Measurements on TaV2 (Fd-3m) find a superconducting temperature of 3.6 K (C-15). Calculations on C15 TaV₂ [Fd-3m, #227] with r2SCAN yield an electron phonon coupling lambda of 1.09, a three lowest branches share of lambda of 30 %, a superconducting temperature of 14 K, a superconducting temperature anisotropic of 17 K, a superconducting temperature by McMillan's formula of 14 K and a superconducting temperature by Allen and Dynes formula of 15 K.